Calculated properties

compound  space group  theory  E above hull [meV per atom]  cohesive energy [eV per atom]  volumetric mass density [g/cm^3]
SrLaAgSeS2  Cmcm  r2SCAN+rVV10  67  4.88  5.10